Simulation summary

Sb_Si at the TiSi(111)/Si(001) interface (1.12 × 10¹⁴ atoms per square centimeter) was studied in HSE06 hybrid DFT (remark: an idealized interface; the same calculation in r2SCAN failed its lab check), where its ΔSBH for electrons (doped − undoped) equals -0.14 eV.
Within r2SCAN meta-GGA, TiC(111)/4H-SiC(000-1) interface with interstitial fluorine (0.76 × 10¹⁴ atoms per square centimeter) (remark: an idealized interface; this method failed its lab check on Si and Ge) is found to have a ΔSBH for electrons (doped − undoped) of 0.18 eV.
Sb_Si at the Ti5Si3(10-11)/Si(001) interface (0.56 × 10¹⁴ atoms per square centimeter) was studied in r2SCAN meta-GGA (remark: an idealized interface; this method failed its lab check), where its ΔSBH for electrons (doped − undoped) equals 0.00 eV.